crystal & space group & theory & remark & result \\
\hline
ErTlS$_2$ & #166 & HISS & - & unit cell volume (hexagonal axes) 309.2 Å³; number of atoms in the cell 12 \\
FGT (Fe$_3$GeTe$_2$) & #194 & r²SCAN+rVV10 & - & unit cell volume 233.3 Å³; number of formula units Z 2 \\
FeIrSi$_8$ & #65 & SevenNet-0 (machine-learned potential) & - & unit cell volume (Z = 2) 300.9 Å³; volume per atom 15.04 Å³ \\
Hf$_7$ZrC$_8$ & #12 & PET-OMat-S (machine-learned potential) & - & unit cell volume 403.0 Å³; number of formula units Z 2 \\
Sr$_2$LaSnO & #123 & PBEsol+U & - & unit cell volume (5 atoms) 128.3 Å³; volume per atom 25.65 Å³ \\
HfAu$_4$ & #87 & BEEF-vdW & - & unit cell volume 186.2 Å³; number of formula units Z 2 \\
V3InGa2O9 & P21 & PBE+U & - & unit cell volume (30 atoms) 350.7 Å³ \\
YGe$_2$SbSe$_5$ & #156 & rev-vdW-DF2 & - & unit cell volume 227.0 Å³; number of atoms in the cell 9 \\
WSiO$_4$ & #9 & r²SCAN+U & - & unit cell volume (Z = 4) 254.4 Å³; volume per atom 10.60 Å³ \\
GeSiO$_4$ & #109 & SevenNet-0 (machine-learned potential) & - & unit cell volume 212.5 Å³; number of formula units Z 4 \\
YAu$_2$Ge$_2$ & #139 & GGA-PBEsol & - & unit cell volume (10 atoms) 193.6 Å³ \\
LaPdZnGe$_2$ & #119 & PET-MAD-S 1.6 (machine-learned potential) & - & unit cell volume 191.6 Å³; number of atoms in the cell 10 \\
Ca$_3$Y$_2$Pt$_4$ & #14 & r²SCAN & - & unit cell volume (Z = 2) 414.9 Å³; volume per atom 23.05 Å³ \\
Ni$_2$Ir$_4$GaAl & #123 & LDA & doubtful & unit cell volume 101.1 Å³; number of formula units Z 1 \\
Ti4B2N & R-3m & r²SCAN & - & unit cell volume (hexagonal axes, Z = 3) 244.0 Å³ \\
InAl$_3$N$_2$Sb$_2$ & #160 & HSE & - & unit cell volume (hexagonal axes) 480.6 Å³; number of formula units Z 3 \\
rhodium dioxide (RhO$_2$) & #166 & r²SCAN+D3(BJ) & - & unit cell volume (hexagonal axes) 103.0 Å³; number of formula units Z 3; volume per atom 11.44 Å³ \\
KBiTi$_2$O$_6$ & #225 & LDA & - & unit cell volume (Z = 4) 455.7 Å³ \\
ZrTaN2 & P-3m1 & GGA-PBEsol & - & unit cell volume (Z = 1) 45.56 Å³ \\
In$_3$Ga$_2$AsSb$_4$ & #160 & r²SCAN & - & unit cell volume (hexagonal axes) 939.4 Å³; number of formula units Z 3 \\
MgGa$_2$GeN$_4$ & #121 & PET-MAD-S 1.6 (machine-learned potential) & - & unit cell volume 184.7 Å³; number of formula units Z 2; volume per atom 11.54 Å³ \\
LiLaVAs$_2$ & #47 & GGA-PBEsol & - & unit cell volume 95.71 Å³; number of formula units Z 1 \\
WTiS$_2$Se$_2$ & #156 & GFN1-xTB (tight binding) & doubtful: it relaxed to a cell whose proportions differ from the given one's by over 8% & unit cell volume 106.0 Å³; number of formula units Z 1 \\
SbO$_2$(OH) & #2 & r²SCAN+D4 & - & unit cell volume 113.4 Å³; number of formula units Z 2; volume per atom 11.34 Å³ \\
Ba$_2$LaVO$_6$ & #12 & GGA-PBEsol & - & unit cell volume 299.0 Å³; number of atoms in the cell 20 \\
HfMoN$_2$ & #187 & GGA-PBE & - & unit cell volume 50.82 Å³; number of formula units Z 1 \\
ZnInSnN3 & Cc & HSE & - & unit cell volume (Z = 4) 339.8 Å³; volume per atom 14.16 Å³ \\
caesium hexafluorotitanate (Cs$_2$TiF$_6$) & #164 & GGA-PBEsol & - & unit cell volume 163.1 Å³; number of formula units Z 1 \\
CoIn2 & Fddd & MACE-MPA-0 (machine-learned potential) & - & unit cell volume (48 atoms) 884.7 Å³; volume per atom 18.43 Å³ \\
Ga$_2$GeO$_5$ & #58 & HSE & - & unit cell volume 394.2 Å³; number of atoms in the cell 32; volume per atom 12.32 Å³ \\
Zr$_6$Ru$_2$PtSi$_6$ & #71 & PET-OMAD-S (machine-learned potential) & - & unit cell volume (Z = 2) 494.8 Å³ \\
pyrochlore indium disilicate & - & LDA & - & unit cell volume (Z = 8) 826.8 Å³; volume per atom 9.396 Å³ \\